Calculated properties

compound & symmetry & theory & phononic thermal conductivity κ$_{ph}$ parallel to the crystallographic a axis at room temperature from the BTE at the r2SCAN level [W/(m K)] & component of the lattice thermal conductivity tensor along b at room temperature (DFT-r2SCAN, BTE) [W/(m K)] & c-axis lattice thermal conductivity at room temperature from the Boltzmann transport equation with r2SCAN [W/(m K)] & Λ$_{50}$ at room temperature (phonon BTE, r2SCAN) [nm] & isotropic average of the lattice thermal conductivity tensor at room temperature without isotopic disorder (phonon Boltzmann equation, r2SCAN meta-GGA) [W/(m K)] & Γ$_{4ph}$/Γ$_{total}$ of heat-carrying phonons at room temperature (r2SCAN, BTE) [%] & lab value \\
\hline
Bi1 Cs4 Sb3 & P$\bar{1}$ & r2SCAN & 0.29 & 0.44 & 0.32 & 11.4 & 0.34 & 11.0 & - \\
Ca1 S1 Te1 Zn1 & R3m & r2SCAN & 5.00 & 5.00 & 1.87 & 22.1 & 4.01 & 13.6 & - \\
Zn3InAlO6 & R3m & r2SCAN & 30.55 & 30.55 & 15.01 & 129.1 & 26.54 & 7.4 & - \\
In4Se3 & Pnnm & r²SCAN+rVV10 & 0.66 & 0.56 & 1.20 & 27.3 & 0.81 & 16.0 & thermal conductivity 1 W/(m K) (polycrystal, 298 K, spark plasma sintered, micron-sized grains) \\